DFT results

ordered Cs0.5Na0.5HI2 (space group #97) by GGA-PBEsol → lowest optical phonon frequency at Γ (imaginary shown as negative) -56.50 cm⁻¹, ε_∞ (isotropic average) 3.682, long-wavelength index of refraction (isotropic average) 1.919, birefringence Δn (n_e − n_o) -0.295
Ba2ScO3 (space group Immm) by HSE06 hybrid DFT → lowest optical phonon frequency at Γ (imaginary shown as negative) 81.29 cm⁻¹
CdZn3S3Te (space group Cm), -1.5% uniaxial strain along [100] by HSE06 hybrid DFT → lowest optical phonon frequency at Γ (imaginary shown as negative) 34.62 cm⁻¹
ordered Hf0.5Zr0.5GeO4 (space group #119), +0.8% (100) biaxial strain by GGA-PBEsol → lowest optical phonon frequency at Γ (imaginary shown as negative) 112.0 cm⁻¹, mean phonon thermal conductivity κ_ph at a temperature of 300 K 10.39 W/(m K), phonon thermal conductivity perpendicular to the c-axis at room temperature 9.804 W/(m K), κ_L along the c axis at room temperature 11.55 W/(m K), orientation-averaged phonon thermal conductivity at room temperature for isotopically pure material 10.47 W/(m K)